Simulation summary

With r2SCAN+rVV10, we obtain for HoPSeS₃ in P1̄ an electron mass within layers of 0.66 m_e, an electron density of states mass of 1.4 m_e, an effective density of conduction states at 300 K of 4.4e+19 per cm³, a distance to the next conduction band of 0.61 eV, a hole mass of 2.7 m_e and a hole mass within layers of 2.4 m_e. Calculations on CsB5O6(OH)4·2H2O in C2/c with r2SCAN+rVV10 yield an electron mass within layers of 0.58 m_e, an electron density of states mass of 0.56 m_e, an effective density of conduction states at 300 K of 1.1e+19 per cm³, a distance to the next conduction band of 0.78 eV, a hole mass of 16 m_e and a hole mass within layers of 15 m_e. With r2SCAN+rVV10, we obtain for PuSe₂Br₂ in P1̄ an electron mass within layers of 36 m_e, an electron density of states mass of 16 m_e, an effective density of conduction states at 300 K of 1.7e+21 per cm³, a distance to the next conduction band of its spin of 0.01 eV, a hole mass within layers of 49 m_e and a hole density of states mass of 14 m_e. With r2SCAN+rVV10, we obtain for ErICl₂ in C2/m an electron mass within layers of 0.87 m_e, an electron density of states mass of 0.97 m_e, an effective density of conduction states at 300 K of 2.4e+19 per cm³, a distance to the next conduction band of 0.38 eV, a hole mass of 6.9 m_e and a hole mass within layers of 16 m_e.